Calculated properties

Ga2O6BrCl in R3m; DFT-r2SCAN; average electron effective mass: 0.60 m_e
Sr2GeO4 in P21/m; DFT-r2SCAN; hull distance: 71 meV atom⁻¹; energy of cohesion: 5.37 eV per atom; mass per unit volume: 4.70 g/cm³
Ca4AuIn in C2/c; DFT-r2SCAN; Ca 3d partial density of states at the Fermi level per eV per Ca atom: 0.50; Au 5d partial density of states at the Fermi level per eV per Au atom: 0.033; In 5s partial density of states at the Fermi level per eV per In atom: 0.031; In 5p partial density of states at the Fermi level per eV per In atom: 0.93
Sr2ZnWO6 in P21/c, 600 K; DFT-r2SCAN; lattice thermal conductivity along the a axis within a single 100 nm grain: 1.7 W/(m·K); grain-interior phonon thermal conductivity parallel to b at 100 nm grain size: 1.6 W/(m·K); lattice thermal conductivity along the c axis within a single 100 nm grain: 1.6 W/(m·K)
ErAgUS4 in Imma; r2SCAN+rVV10; local magnetic moment on U excluding 4f moments: 1.90 Bohr magnetons
Sr2PdAuIn4 in Amm2; DFT-r2SCAN; plasma energy: 4.27 eV; root mean square (RMS) electron velocity on the Fermi surface: 6.79 ×10⁵ m/s; ρ0 × λ: 19.8 ×10⁻¹⁶ Ω m²; smallest intraband plasma frequency: 3.88 eV; highest plasma frequency ωp in any direction: 4.46 eV; resistivity scaling figure of merit ρλ for the best axis: 17.8 ×10⁻¹⁶ Ω m²
Cu2WSe4 in I-42m, negative charge carriers (e⁻); HSE06+SOC; thermoelectric power (TEP) at 600 K with doping of 1e+18 per cubic centimetre: -762 μV/K; thermoelectric power (TEP) at 600 K with doping of 1e+19 per cubic centimetre: -564 μV/K; thermoelectric power (TEP) at 600 K with doping of 1e+20 per cubic centimetre: -368 μV/K; thermoelectric power (TEP) at 600 K with doping of 1e+21 per cubic centimetre: -187 μV/K
La2NiRh3As4 in P-4m2; DFT-r2SCAN; average net Bader charge per La atom: 1.59 e; average net Bader charge per Ni atom: -0.04 e; average net Bader charge per Rh atom: -0.53 e; average net Bader charge per As atom: -0.39 e
NbNi4As2 in P42/mnm; DFT-r2SCAN; formation energy per atom: -0.34 eV per atom
BaCo3Cu2 in P6/mmm; DFT-r2SCAN; shear sound speed (polycrystalline): 1.997 km s⁻¹; Debye temperature (elastic): 265.2 K
BaGaF6 in R-3m; DFT-HSE06; largest absolute integrated magnetization in any F atomic sphere: 0.17 Bohr magnetons
Sr4Sn4As3P in Cm; DFT-PBEsol; theoretical band-gap energy: 0.00 eV
BaMg2InSn in P4/nmm; DFT-r2SCAN; formation energy per atom: -0.52 eV per atom
Ti2FePd in P4/mmm; DFT-r2SCAN; Néel transition temperature: 786 K; mean-field ordering temperature: 1070 K; θCW: 937 K; total magnon bandwidth W_mag: 392 meV
Fm-3m K2Se(111) on F-43m ErAuSn(110); r2SCAN+rVV10; ideal work of separation: 0.610 J m⁻²; d_min (film–substrate): 2.88 Å; interface dipole potential: -2.93 eV
AgTa4S8 in P63/mmc; DFT-r2SCAN; formation energy per atom: -1.12 eV per atom
GeTeSe in P21/m; DFT-HSE06; theoretical band-gap energy: 0.00 eV
film of HfS2(0001) [P-3m1] on HfO2(101) [P42/nmc]; r2SCAN+rVV10; ideal work of separation: 0.450 J m⁻²; d_min (film–substrate): 3.12 Å; interface dipole potential: -0.711 eV
zinc-blende HgS, hydrogen interstitial defect, growth conditions giving the lowest defect formation energy; r2SCAN+rVV10 with HSE06 band edges; ΔHf (EF = E_VBM + Eg/2): 0.36 eV
NaLi2PO4 in Pnma, 600 K; DFT-r2SCAN; median mean free path of heat-carrying phonons: 6.9 nm; median velocity of the phonons responsible for heat conduction: 3.8 km s⁻¹; median relaxation time τ of the heat carriers: 2.0 ps
PtCoO2(01-12) [R-3m] on top of PbBi2S4(001) [Pnma]; r2SCAN+rVV10 with HSE06 band edges (remark: this method failed a lab check: a barrier's change between two metals on one substrate); electron barrier height: -0.149 eV; hole barrier height: 1.43 eV
CuAlSe2(101) [I-42d]/CuInSe2(101) [I-42d] heterointerface, lattice match 2; DFT-HSE06 (remark: this method missed its lab check); valence-band edge of CuAlSe2 above that of CuInSe2: -0.46 eV; conduction-band edge of CuAlSe2 above that of CuInSe2: 1.11 eV
SrRuRhP2 in I-4m2, (100)-oriented surface, 5.9 Å thin film; DFT-r2SCAN; nearest-neighbor distance averaged over all atoms: 2.472 Å; slab thickness between the outermost nuclei: 4.130 Å; smallest interatomic separation: 2.244 Å
Ba2SrCaTe4 in I4/mmm; r2SCAN+D3(BJ); formation energy per atom: -2.01 eV per atom
Ba2ZrTe2S2 in I4/mmm, 600 K; r2SCAN+rVV10; a-axis phonon thermal conductivity κph: 1.8 W/(m·K); lattice thermal conductivity along the b axis: 1.8 W/(m·K); lattice thermal conductivity along the c axis: 0.77 W/(m·K)
Sr4As2O in P21/m; r2SCAN+SOC; r²SCAN bandgap including SOC: 0.67 eV
Y3ZrZn4 in P4/mmm, (001)-oriented surface, Y-terminated, with Zn and Zr beneath; DFT-r2SCAN; work function φ: 3.20 eV
Li(110)–ZnO(10−10) interface; r2SCAN+rVV10 (remark: this method failed its lab check); ideal work of separation: 1.69 J m⁻²; min(W_sep, 2γ_metal): 1.10 J m⁻²; wetting angle θ: 0 degrees
alpha-Al2O3 in R-3c, interstitial Mo; r2SCAN with HSE06 band edges; trap level Et − Ev (2+/+): 5.22 eV; trap depth Ec − Et (2+/+): 2.87 eV; trap level Et − Ev (+/0): 6.08 eV; trap depth Ec − Et (+/0): 2.02 eV; trap level Et − Ev (0/2-): 7.52 eV
Hf2CoRh in P4/mmm; DFT-r2SCAN; plasma energy: 5.12 eV; root mean square (RMS) electron velocity on the Fermi surface: 5.54 ×10⁵ m/s; ρ0 × λ: 10.8 ×10⁻¹⁶ Ω m²; smallest intraband plasma frequency: 4.65 eV; highest plasma frequency ωp in any direction: 5.94 eV; resistivity scaling figure of merit ρλ for the best axis: 8.19 ×10⁻¹⁶ Ω m²
VMnRu2 in Fm-3m; DFT-r2SCAN; K0: 239 GPa
Ca4Ga2Sn5 in P2/m; DFT-r2SCAN; formation energy per atom: -0.56 eV per atom